Rb₂PbZn₂Se₄ (space group C2/m) by r2SCAN+rVV10 => electron effective mass mn* (density of states) 0.88 m₀, NC (300 K) 2.1e+19 per cm³, energy of the next conduction band above the lowest one 0.19 eV, effective mass (holes) 0.97 m₀, hole DOS effective mass 2.8 m₀, 300 K effective density of valence-band states NV 1.2e+20 per cm³
Pd₇Sb₃ (space group C2/m) by DFT (r2SCAN) => ε2^inter(0.5 eV) 80, ε2^inter(0.75 eV) 53, ε2^inter(1 eV) 37, ε2^inter(1.25 eV) 26, ε2^inter(1.5 eV) 20, ε2^inter(2 eV) 14